Crystal	Symmetry	Case	Functional	Remark	Result
Hg5STe4	Imm2	+3% biaxial strain in the (010) plane	GGA-PBEsol	-	volume 33.8 Å³ per atom
orthorhombic NiTeO$_4$	Imma	-	r2SCAN+U	-	bulk over shear modulus 1.67; longitudinal sound speed 5.34 km/s; transverse sound speed 3.08 km/s; mean sound speed 3.42 km/s; Debye temperature 432 K; minimum lattice thermal conductivity 1.2 W/(m K)
monoclinic LiPuCl$_5$	C2/c	-	HSE	-	theoretical least direct gap 2.63 eV
cubic CoNiCuSi	F$\bar{4}$3m	-	r²SCAN	-	plasma frequency 5.03 eV; rms Fermi velocity 6.01 ×10⁵ m/s; resistivity times mean free path 11.9 ×10⁻¹⁶ Ω m²
orthorhombic CuIrSiS$_4$(101) surface	Imma	top layer Si, then Cu, from the bulk band edges	r²SCAN	-	surface electron affinity 3.87 eV
amorphous Ge32Te50S18	-	-	r2SCAN with HSE06's shift	a learned potential made the glass	refractive index at 1550 nm 3.770
Cu2FeSnS4	P-42m	-	r2SCAN+U and PBEsol+U	-	electronic permittivity 11.5; ionic permittivity 2.00; refractive index 3.39; birefringence 0.002; reflectance below the gap 0.296; electronic polarisability 29.6 Å³ per formula unit
orthorhombic Y$_3$Pt$_2$Ag	Cmmm	-	r²SCAN	-	states at the Fermi level 0.60 per eV per atom
rhombohedral HfTa$_2$W$_4$	R3	-	r²SCAN	-	formation energy -0.07 eV per atom
MgSn(BO3)2	R-3	neutral Sn vacancy, Sn-rich	r²SCAN	-	unrelaxed formation energy 13.02 eV
tetragonal CuBe$_2$GaS$_4$	I$\bar{4}$	-	HSE	-	theoretical band gap 3.38 eV
CaPt4O5	I4/m	-	r2SCAN+rVV10	-	density 10.69 g/cm³; energy above competing phases 682 meV/atom; cohesive energy 4.57 eV/atom; states at Fermi level 0.43 per eV per atom